Simulation summary

Task: estimate the r²SCAN+rVV10 result for AlSbSe$_{3}$ in Cmc2$_{1}$.
Answer: formation energy -0.61 eV per atom

Q: What does r2SCAN give for Ba$_{3}$MgGe$_{2}$O$_{8}$ in P-3?
A: The electron effective mass is 0.42 electron masses.

Q: What does r²SCAN and r²SCAN+rVV10 give for BaAg$_{2}$GeTeS$_{3}$ in P1?
A: The largest Pockels coefficient is 13.9 pm/V, the largest n3r is 223 pm/V and the largest n3r over the permittivity along the field is 13.3 pm/V.

Task: estimate the HSE06 result for $\mathrm{As_{i}}$ in CuAu-I InAlAs$_{2}$ (remark: further charges may be stable).
Answer: transition level above valence band (+3/+1) 0.06 eV, transition level below conduction band (+3/+1) 1.47 eV, transition level above valence band (+1/0) 0.88 eV, transition level below conduction band (+1/0) 0.65 eV, transition level above valence band (0/-1) 0.96 eV and transition level below conduction band (0/-1) 0.57 eV

Q: What does r2SCAN give for PdSnSe in P213?
A: The permittivity at 633 nm (ε1) is 11 and the permittivity at 633 nm (ε2) is 23.

Task: estimate the r2SCAN result for Heusler Fe$_{2}$CrGa.
Answer: electrons per atom (filled shells, Ga 4p) 2.8 and band centre from the Fermi level (filled shells, Ga 4p) -3.86 eV

Task: estimate the r2SCAN result for Ag2ZnSiTeS3 in Cm.
Answer: electronic permittivity by r2SCAN 6.80

Task: estimate the HSE06 result for a (010)-oriented surface of Ba$_{4}$SbBr$_{5}$ in C2/m (7.4 Å film).
Answer: surface electron affinity 2.01 eV

Q: What does LAK give for thortveitite-type Sc2Ge2O7 in C2/m (remark: doubtful)?
A: The electron effective mass is 0.52 electron masses.

Task: estimate the PBEsol result for CrGa in I41/amd (remark: not the ground state).
Answer: magnetic moment 0.98 μB per atom

In the lab, AgF2 (orthorhombic, Pbca) shows an ordered moment of 0.66 μB (for Ag, 4.2 K).
Q: What does HSE06 give for AgF2 in Cmce?
A: The sizes of the largest moments within atomic spheres (Ag) is 0.60 μB.

Task: estimate the r²SCAN + SOC result for SrMgSn in Pnma (remark: The undoped crystal's own electrons and holes change the coefficient by 10 μV/K or more up to 10¹⁹ per cm³ at 300 K, up to 10²⁰ at 600 K and up to 10²⁰ at 900 K, and the second set's often at heavier doping and lower temperature too. Those values, of which some even have their sign reversed, hang on the overlap, and on giving electrons and holes the same relaxation time. r2SCAN can close a real gap. HSE06 gives these bands no gap).
Answer: undoped conductivity over relaxation time (300 K) 2.8 ×10¹⁸ per Ω m s, undoped conductivity over relaxation time (600 K) 6.0 ×10¹⁸ per Ω m s and undoped conductivity over relaxation time (900 K) 10 ×10¹⁸ per Ω m s

Q: What does r2SCAN give for CaAg$_{2}$F$_{8}$ in I422 (remark: without LO-TO splitting)?
A: The highest zone-center phonon is 576 cm⁻¹.

Task: estimate the r2SCAN result for ordered K0.5Rb1.5ZnSe2 in Cm.
Answer: electron effective mass 0.25 electron masses

Task: estimate the r2SCAN result for ScNiBC in P4/nmm.
Answer: shear modulus 107 GPa, Young's modulus 270 GPa, Poisson ratio 0.26, density 4.94 g/cm³, hydrostatic bulk modulus 187 GPa and universal anisotropy index 0.19

Task: estimate the r2SCAN result for Ra2GdAmO6 in Fm-3m.
Answer: largest spin moment within a sphere 6.83 μB

Task: estimate the r2SCAN result for LaHfTaO6 in P-31c.
Answer: highest polar longitudinal frequency 687 cm-1

Task: estimate the r2SCAN result for pyrochlore Tl$_{2}$Ge$_{2}$O$_{7}$.
Answer: energy above hull 0.0 meV/atom, cohesive energy 4.24 eV/atom, density 9.07 g/cm³ and formation energy with spin-orbit coupling -1.332 eV/atom

Task: estimate the r2SCAN result for NbIr$_{2}$Cu in I4/mmm.
Answer: plasma frequency 5.69 eV, rms Fermi velocity 5.92 ×10⁵ m/s, resistivity times mean free path 9.49 ×10⁻¹⁶ Ω m², lowest plasma frequency 4.98 eV, highest plasma frequency 6.89 eV and resistivity times mean free path along best axis 6.62 ×10⁻¹⁶ Ω m²

Task: estimate the r2SCAN result for Mg$_{2}$Pt$_{5}$GaB$_{2}$ in P4/mbm.
Answer: permittivity at 633 nm (ε1) -1.4 and permittivity at 633 nm (ε2) 19

Q: What does PBEsol give for BaPdAgZn in R3m?
A: The bulk modulus is 51 GPa.

Q: What does PBEsol give for $\mathrm{P_{i}}^{0}$ in GaAl$_{5}$P$_{3}$As$_{3}$ in Pm (24-atom cell, from the pure elements)?
A: The formation energy is 3.08 eV.

Task: estimate the r2SCAN result for Mg$_{4}$VPt$_{15}$ in P4/mmm.
Answer: states at Fermi level with spin-orbit coupling 0.88 per eV per atom and cohesive energy with spin-orbit coupling 5.03 eV/atom

Task: estimate the r2SCAN result for AgTeO$_{4}$ in Pca2$_{1}$.
Answer: hole mass (along a) 1.8 m_e, hole mass (along b) 2.5 m_e and hole mass (along c) 2.6 m_e

Q: What does r2SCAN give for NiGaIO$_{6}$ in P-31c?
A: The hole mass (in the ab plane) is 12 m_e and the hole mass (along c) is 3.3 m_e.

Task: estimate the r2SCAN result for Sr$_{2}$CdUO$_{6}$ in P2$_{1}$/c.
Answer: shear modulus 44.3 GPa, Young's modulus 118 GPa, Poisson ratio 0.33, density 6.88 g/cm³, hydrostatic bulk modulus 117 GPa and universal anisotropy index 0.08

Task: estimate the r²SCAN+U result for TlBi$_{2}$NiO$_{6}$ in R3.
Answer: magnetisation 0.25 T

Q: What does r²SCAN+rVV10 shifted to the HSE06 gap give for Ag$_{3}$PSe$_{4}$ in I-42m?
A: The refractive index at 589 nm (across c) is 3.38 and the refractive index at 589 nm (along c) is 3.44.

Task: estimate the r2SCAN result for Rh$_{5}$IrPt$_{6}$ in Immm.
Answer: interband ε2 (0.5 eV) 120, interband ε2 (0.75 eV) 72, interband ε2 (1 eV) 54, interband ε2 (1.25 eV) 44, interband ε2 (1.5 eV) 37 and interband ε2 (2 eV) 25

Q: What does r²SCAN + SOC give for free holes in LaAgSnTe$_{3}$ in P2$_{1}$/m (remark: The undoped crystal's own electrons and holes change the coefficient by 10 μV/K or more up to 10¹⁸ per cm³ at 900 K, and the second set's often at heavier doping and lower temperature too. Those values hang on the gap, and on giving electrons and holes the same relaxation time. r2SCAN usually makes a gap too narrow. HSE06 gives these bands a gap of 1.11 eV)?
A: The Seebeck coefficient at 300 K (doping 1e+18 per cm³) is 392 μV/K, the Seebeck coefficient at 300 K (doping 1e+19 per cm³) is 201 μV/K and the Seebeck coefficient at 300 K (doping 1e+20 per cm³) is 63 μV/K.

Task: estimate the r²SCAN+rVV10 result for Y$_{8}$PtTe$_{4}$S$_{3}$ in R-3m.
Answer: bulk modulus 74 GPa

In the lab, Y3Ir2 (I4/mcm) shows a band gap of 0 eV (a metal, no gap).
Task: estimate the r2SCAN result for Y$_{3}$Ir$_{2}$ in R-3c.
Answer: calculated band gap with spin-orbit coupling 0.00 eV